| Compound | Space group | Functional | Remark | Net magnetic moment [μB per formula unit] |
|---|---|---|---|---|
| orthorhombic BaS3 (barium trisulfide) | P21212, orthorhombic | r2SCAN+rVV10 | - | 0.00 |
| cubic PbCoFe2 | F-43m, cubic | DFT-r2SCAN | another spin order may be lower | 6.77 |
| orthorhombic Ba5P4 | Cmce, orthorhombic | r2SCAN+rVV10 | - | 0.00 |
| L21 SnTiPd2 | - | DFT-PBE | - | 0.00 |
| rhombohedral MoGd6O12 | R-3, rhombohedral | DFT-r2SCAN | - | 0.00 |
| cubic Pt3Mo | Pm-3m, cubic | HSE12s | - | 2.27 |
| orthorhombic InPO4 (indium(III) phosphate) | Imma, orthorhombic | DFT-r2SCAN | - | 0.00 |
| cubic PdMgLiSb | F-43m, cubic | r2SCAN+rVV10 | - | 0.00 |